Within r2SCAN shifted to the HSE06 gap, Nd(ClO₄)₃ (P6₃/m) (remark: 4f levels left out) is found to have a threshold energy for direct absorption of 1 per micrometer of 7.26 eV, a theoretical absorption edge offset above Eg of 0.25 eV, a threshold energy for direct absorption of 10 per micrometer of 7.72 eV, a direct optical absorption coefficient α at λ = 589 nm of 0.00 per μm and a photovoltaic efficiency limit of a 0.5 μm film from direct optical transitions of 0.0 %.
Within r2SCAN+U shifted to the HSE06 gap, RaMnF4 (Cmc21) is found to have a threshold energy for direct absorption of 1 per micrometer of 6.57 eV, a theoretical absorption edge offset above Eg of 1.59 eV, a threshold energy for direct absorption of 10 per micrometer of 7.48 eV, a direct optical absorption coefficient α at λ = 589 nm of 0.00 per μm and a photovoltaic efficiency limit of a 0.5 μm film from direct optical transitions of 0.0 %.
Within r2SCAN+U+rVV10 shifted to the HSE06 gap, Ni₅(TeO₃)₄Br₂ (C2/c) is found to have a threshold energy for direct absorption of 1 per micrometer of 4.20 eV, a theoretical absorption edge offset above Eg of 0.26 eV, a threshold energy for direct absorption of 10 per micrometer of 4.52 eV, a direct optical absorption coefficient α at λ = 589 nm of 0.00 per μm and a photovoltaic efficiency limit of a 0.5 μm film from direct optical transitions of 0.0 %.
CaMn₅Br₁₂ (C2/m) was studied in r2SCAN+U+rVV10 shifted to the HSE06 gap, where its threshold energy for direct absorption of 1 per micrometer equals 4.80 eV, its theoretical absorption edge offset above Eg equals 0.57 eV, its threshold energy for direct absorption of 10 per micrometer equals 5.58 eV, its direct optical absorption coefficient α at λ = 589 nm equals 0.00 per μm and its photovoltaic efficiency limit of a 0.5 μm film from direct optical transitions equals 0.0 %.
Cs₂AlP₃O₁₀ (P2₁/c) was studied in r2SCAN shifted to the HSE06 gap, where its threshold energy for direct absorption of 1 per micrometer equals 7.93 eV, its theoretical absorption edge offset above Eg equals 1.39 eV, its threshold energy for direct absorption of 10 per micrometer equals 8.90 eV, its direct optical absorption coefficient α at λ = 589 nm equals 0.00 per μm and its photovoltaic efficiency limit of a 0.5 μm film from direct optical transitions equals 0.0 %.
Within r2SCAN shifted to the HSE06 gap, Ba5B4O10F2 (C2/c) is found to have a threshold energy for direct absorption of 1 per micrometer of 6.71 eV, a theoretical absorption edge offset above Eg of 0.37 eV, a threshold energy for direct absorption of 10 per micrometer of 7.46 eV, a direct optical absorption coefficient α at λ = 589 nm of 0.00 per μm and a photovoltaic efficiency limit of a 0.5 μm film from direct optical transitions of 0.0 %.
Within r2SCAN+rVV10 shifted to the HSE06 gap, C₃H₈N₂O (P2₁/c) is found to have a threshold energy for direct absorption of 1 per micrometer of 6.55 eV, a theoretical absorption edge offset above Eg of 0.06 eV, a threshold energy for direct absorption of 10 per micrometer of 6.80 eV, a direct optical absorption coefficient α at λ = 589 nm of 0.00 per μm and a photovoltaic efficiency limit of a 0.5 μm film from direct optical transitions of 0.0 %.
C18H22NiO14 (P-1) was studied in r2SCAN+rVV10 shifted to the HSE06 gap, where its threshold energy for direct absorption of 1 per micrometer equals 3.91 eV, its theoretical absorption edge offset above Eg equals 0.00 eV, its threshold energy for direct absorption of 10 per micrometer equals 4.01 eV, its direct optical absorption coefficient α at λ = 589 nm equals 0.00 per μm and its photovoltaic efficiency limit of a 0.5 μm film from direct optical transitions equals 0.1 %.
CsBaPaO₄ (I4mm) was studied in r2SCAN shifted to the HSE06 gap, where its threshold energy for direct absorption of 1 per micrometer equals 5.34 eV, its theoretical absorption edge offset above Eg equals 0.29 eV, its threshold energy for direct absorption of 10 per micrometer equals 6.06 eV, its direct optical absorption coefficient α at λ = 589 nm equals 0.00 per μm and its photovoltaic efficiency limit of a 0.5 μm film from direct optical transitions equals 0.0 %.
Within r2SCAN+U+rVV10 shifted to the HSE06 gap, RbMnSbI₆ (P312) is found to have a threshold energy for direct absorption of 1 per micrometer of 3.08 eV, a theoretical absorption edge offset above Eg of 0.01 eV, a threshold energy for direct absorption of 10 per micrometer of 3.18 eV, a direct optical absorption coefficient α at λ = 589 nm of 0.00 per μm and a photovoltaic efficiency limit of a 0.5 μm film from direct optical transitions of 3.7 %.
C₁₂H₁₆N₂O₅S (P1̄) was studied in r2SCAN+rVV10 shifted to the HSE06 gap, where its threshold energy for direct absorption of 1 per micrometer equals 4.75 eV, its theoretical absorption edge offset above Eg equals 0.18 eV, its threshold energy for direct absorption of 10 per micrometer equals 4.83 eV, its direct optical absorption coefficient α at λ = 589 nm equals 0.00 per μm and its photovoltaic efficiency limit of a 0.5 μm film from direct optical transitions equals 0.0 %.
K₂NaPuF₆ (P2₁/c) was studied in r2SCAN shifted to the HSE06 gap, where its threshold energy for direct absorption of 1 per micrometer equals 6.22 eV, its theoretical absorption edge offset above Eg equals 2.29 eV, its threshold energy for direct absorption of 10 per micrometer equals 6.54 eV, its direct optical absorption coefficient α at λ = 589 nm equals 0.00 per μm and its photovoltaic efficiency limit of a 0.5 μm film from direct optical transitions equals 0.0 %.
Within r2SCAN+rVV10 shifted to the HSE06 gap, C₇H₄N₂O₂ (P2₁2₁2₁) is found to have a threshold energy for direct absorption of 1 per micrometer of 3.74 eV, a theoretical absorption edge offset above Eg of 0.00 eV, a threshold energy for direct absorption of 10 per micrometer of 3.75 eV, a direct optical absorption coefficient α at λ = 589 nm of 0.00 per μm and a photovoltaic efficiency limit of a 0.5 μm film from direct optical transitions of 0.4 %.
Within r2SCAN shifted to the HSE06 gap, Rb₂Pb(SeO₄)₂ (R3̄m) is found to have a threshold energy for direct absorption of 1 per micrometer of 5.68 eV, a theoretical absorption edge offset above Eg of 0.41 eV, a threshold energy for direct absorption of 10 per micrometer of 5.83 eV, a direct optical absorption coefficient α at λ = 589 nm of 0.00 per μm and a photovoltaic efficiency limit of a 0.5 μm film from direct optical transitions of 0.0 %.
Ba₄Ta₂O₉ (C2/c) was studied in r2SCAN shifted to the HSE06 gap, where its threshold energy for direct absorption of 1 per micrometer equals 5.31 eV, its theoretical absorption edge offset above Eg equals 0.34 eV, its threshold energy for direct absorption of 10 per micrometer equals 5.63 eV, its direct optical absorption coefficient α at λ = 589 nm equals 0.00 per μm and its photovoltaic efficiency limit of a 0.5 μm film from direct optical transitions equals 0.0 %.
Within r2SCAN+rVV10 shifted to the HSE06 gap, InSnO₂F (P4mm) is found to have a threshold energy for direct absorption of 1 per micrometer of 3.27 eV, a theoretical absorption edge offset above Eg of 0.70 eV, a threshold energy for direct absorption of 10 per micrometer of 3.89 eV, a direct optical absorption coefficient α at λ = 589 nm of 0.00 per μm and a photovoltaic efficiency limit of a 0.5 μm film from direct optical transitions of 1.8 %.
C₂₆H₂₄CuF₂N₄O₈ (P1̄) was studied in r2SCAN+rVV10 shifted to the HSE06 gap, where its threshold energy for direct absorption of 1 per micrometer equals 4.26 eV, its theoretical absorption edge offset above Eg equals 0.38 eV, its threshold energy for direct absorption of 10 per micrometer equals 5.37 eV, its direct optical absorption coefficient α at λ = 589 nm equals 0.00 per μm and its photovoltaic efficiency limit of a 0.5 μm film from direct optical transitions equals 0.0 %.
TlNiAsO₄ (R3̄) was studied in r2SCAN+U shifted to the HSE06 gap, where its threshold energy for direct absorption of 1 per micrometer equals 4.62 eV, its theoretical absorption edge offset above Eg equals 0.11 eV, its threshold energy for direct absorption of 10 per micrometer equals 4.78 eV, its direct optical absorption coefficient α at λ = 589 nm equals 0.00 per μm and its photovoltaic efficiency limit of a 0.5 μm film from direct optical transitions equals 0.0 %.
Within r2SCAN shifted to the HSE06 gap, La₂SiO₄(CO₃) (P1̄) is found to have a threshold energy for direct absorption of 1 per micrometer of 6.65 eV, a theoretical absorption edge offset above Eg of 0.34 eV, a threshold energy for direct absorption of 10 per micrometer of 7.02 eV, a direct optical absorption coefficient α at λ = 589 nm of 0.00 per μm and a photovoltaic efficiency limit of a 0.5 μm film from direct optical transitions of 0.0 %.
Within r2SCAN+rVV10 shifted to the HSE06 gap, MgGaBr₃ (Pnma) is found to have a threshold energy for direct absorption of 1 per micrometer of 3.91 eV, a theoretical absorption edge offset above Eg of 0.61 eV, a threshold energy for direct absorption of 10 per micrometer of 4.22 eV, a direct optical absorption coefficient α at λ = 589 nm of 0.00 per μm and a photovoltaic efficiency limit of a 0.5 μm film from direct optical transitions of 0.1 %.
K₅V₃F₁₄ (Cccm) was studied in r2SCAN+U shifted to the HSE06 gap, where its threshold energy for direct absorption of 1 per micrometer equals 3.63 eV, its theoretical absorption edge offset above Eg equals 0.23 eV, its threshold energy for direct absorption of 10 per micrometer equals 3.67 eV, its direct optical absorption coefficient α at λ = 589 nm equals 0.00 per μm and its photovoltaic efficiency limit of a 0.5 μm film from direct optical transitions equals 0.5 %.
K₃EuSi₃O₈(OH)₂ (Pnma) was studied in r2SCAN shifted to the HSE06 gap, where its threshold energy for direct absorption of 1 per micrometer equals 4.21 eV, its theoretical absorption edge offset above Eg equals 0.12 eV, its threshold energy for direct absorption of 10 per micrometer equals 4.27 eV, its direct optical absorption coefficient α at λ = 589 nm equals 0.00 per μm and its photovoltaic efficiency limit of a 0.5 μm film from direct optical transitions equals 0.0 %.
α-Bi₂O₂(SeO₃) was studied in r2SCAN shifted to the HSE06 gap+SOC, where its threshold energy for direct absorption of 1 per micrometer equals 3.85 eV, its theoretical absorption edge offset above Eg equals 0.14 eV, its threshold energy for direct absorption of 10 per micrometer equals 4.21 eV, its direct optical absorption coefficient α at λ = 589 nm equals 0.00 per μm and its photovoltaic efficiency limit of a 0.5 μm film from direct optical transitions equals 0.2 %.
Zn₃FeInO₆ (R3m) was studied in r2SCAN+U shifted to the HSE06 gap, where its threshold energy for direct absorption of 1 per micrometer equals 3.12 eV, its theoretical absorption edge offset above Eg equals 0.06 eV, its threshold energy for direct absorption of 10 per micrometer equals 3.66 eV, its direct optical absorption coefficient α at λ = 589 nm equals 0.00 per μm and its photovoltaic efficiency limit of a 0.5 μm film from direct optical transitions equals 3.2 %.
Na₂SrCdF₆ (P2₁/c) was studied in r2SCAN shifted to the HSE06 gap, where its threshold energy for direct absorption of 1 per micrometer equals 7.41 eV, its theoretical absorption edge offset above Eg equals 0.62 eV, its threshold energy for direct absorption of 10 per micrometer equals 7.91 eV, its direct optical absorption coefficient α at λ = 589 nm equals 0.00 per μm and its photovoltaic efficiency limit of a 0.5 μm film from direct optical transitions equals 0.0 %.
Within r2SCAN shifted to the HSE06 gap, Cs3Ca2CdF9 (P-3m1) is found to have a threshold energy for direct absorption of 1 per micrometer of 8.24 eV, a theoretical absorption edge offset above Eg of 0.41 eV, a threshold energy for direct absorption of 10 per micrometer of 8.64 eV, a direct optical absorption coefficient α at λ = 589 nm of 0.00 per μm and a photovoltaic efficiency limit of a 0.5 μm film from direct optical transitions of 0.0 %.
Within r2SCAN+rVV10 shifted to the HSE06 gap, C₁₆H₁₅F₃N₂S (P1̄) is found to have a threshold energy for direct absorption of 1 per micrometer of 4.30 eV, a theoretical absorption edge offset above Eg of 0.06 eV, a threshold energy for direct absorption of 10 per micrometer of 4.35 eV, a direct optical absorption coefficient α at λ = 589 nm of 0.00 per μm and a photovoltaic efficiency limit of a 0.5 μm film from direct optical transitions of 0.0 %.
Within r2SCAN shifted to the HSE06 gap, KLiZnP₂O₇ (Pmc2₁) is found to have a threshold energy for direct absorption of 1 per micrometer of 7.24 eV, a theoretical absorption edge offset above Eg of 0.90 eV, a threshold energy for direct absorption of 10 per micrometer of 7.93 eV, a direct optical absorption coefficient α at λ = 589 nm of 0.00 per μm and a photovoltaic efficiency limit of a 0.5 μm film from direct optical transitions of 0.0 %.
orthorhombic CuGeO₃ (Pmma) was studied in r2SCAN shifted to the HSE06 gap, where its threshold energy for direct absorption of 1 per micrometer equals 3.98 eV, its theoretical absorption edge offset above Eg equals 0.03 eV, its threshold energy for direct absorption of 10 per micrometer equals 4.01 eV, its direct optical absorption coefficient α at λ = 589 nm equals 0.00 per μm and its photovoltaic efficiency limit of a 0.5 μm film from direct optical transitions equals 0.0 %.
Cs₂CrCl₅·4H₂O (C2/c) was studied in r2SCAN+U shifted to the HSE06 gap, where its threshold energy for direct absorption of 1 per micrometer equals 5.11 eV, its theoretical absorption edge offset above Eg equals 0.44 eV, its direct optical absorption coefficient α at λ = 589 nm equals 0.00 per μm and its photovoltaic efficiency limit of a 0.5 μm film from direct optical transitions equals 0.0 %.
CaTiF5 (P21/c) was studied in r2SCAN+U shifted to the HSE06 gap, where its threshold energy for direct absorption of 1 per micrometer equals 3.31 eV, its theoretical absorption edge offset above Eg equals 0.02 eV, its threshold energy for direct absorption of 10 per micrometer equals 8.05 eV, its direct optical absorption coefficient α at λ = 589 nm equals 0.00 per μm and its photovoltaic efficiency limit of a 0.5 μm film from direct optical transitions equals 1.6 %.
C2H3BF4LiN (P21/c) was studied in r2SCAN+rVV10 shifted to the HSE06 gap, where its threshold energy for direct absorption of 1 per micrometer equals 8.90 eV, its theoretical absorption edge offset above Eg equals 0.03 eV, its threshold energy for direct absorption of 10 per micrometer equals 8.97 eV, its direct optical absorption coefficient α at λ = 589 nm equals 0.00 per μm and its photovoltaic efficiency limit of a 0.5 μm film from direct optical transitions equals 0.0 %.